DFT results

crystal & space group & theory & worst-axis ρ$_{0λ}$ [×10⁻¹⁶ Ω m²] & current spin polarization [%] \\
\hline
Fe$_{2}$Ni$_{3}$Pt$_{3}$ & Pmmm, #47 & r2SCAN & 12.2 & 64 \\